First-principles data

We ran r2SCAN+rVV10 on Tm2BaS4 [Pnma, orthorhombic] and found that its rms displacement u_rms of Ba along [100] at T = 298 K is 0.089 Å, its u_rms(Ba) along b at 298 K is 0.084 Å, its r.m.s. amplitude of thermal vibration of Ba along the c-axis at T = 298 K is 0.094 Å, its rms displacement u_rms of Tm along [100] at T = 298 K is 0.086 Å, its u_rms(Tm) along b at 298 K is 0.077 Å and its r.m.s. amplitude of thermal vibration of Tm along the c-axis at T = 298 K is 0.082 Å.